Computed values

Au2ClF3 in C2 by rev-vdW-DF2 => DOS near EF (about ±0.2 eV) 0.317 states/eV per atom
BiNiTeO6 in P-31c by r2SCAN+U => volume scaling exponent of the magnetic moment -0.87, bulk modulus under hydrostatic loading 132 GPa
Zr-Au-Li compound ZrAuLi2 in Pmm2 by PET-MAD-S 1.6 (machine-learned potential) (remark: doubtful: it relaxed to a cell whose proportions differ from the given one's by over 8%) => atomic volume 18.3 Å³ per atom
LuAu3As2 in C2/m by r2SCAN (remark: doubtful: it relaxed to a cell whose proportions differ from the given one's by over 8%) => DOS near EF (about ±0.4 eV) 0.244 states/eV per atom
barium indium telluride (Ba4InTe5) in I4 by r2SCAN+rVV10 => pressure derivative of the band gap -26.5 meV/GPa, calculated ∂Eg/∂(ln V) 0.81 eV, calculated volume deformation potential of the minimum direct band gap 0.55 eV, volume scaling exponent of the magnetic moment 1.25, bulk modulus under hydrostatic loading 30.6 GPa
glassy Se0.67As0.28Ge0.05 by r2SCAN with HSE06's shift (remark: a learned potential made the glass; this method failed a lab check: Tauc gap, between like materials) => calculated optical band gap (Tauc) 1.64 eV
rubidium gadolinium telluride (RbGdTe4) in P4/nbm by r2SCAN+rVV10 => phonon free energy Fph(50 K) 15 meV/atom, phonon free energy Fph(100 K) 7 meV/atom, phonon free energy Fph(200 K) -25 meV/atom, phonon free energy Fph(298 K) -69 meV/atom, phonon free energy Fph(600 K) -249 meV/atom, phonon free energy Fph(1000 K) -548 meV/atom
manganese gold sulfide (MnAuS2) in R-3m by r2SCAN (remark: the magnetic order is undecided) => largest atomic magnetic moment 3.84 μ_B, μ0M 0.58 T, absolute spin polarisation at the Fermi level 100 %, min(E_non-FM) − EFM 2 meV per magnetic atom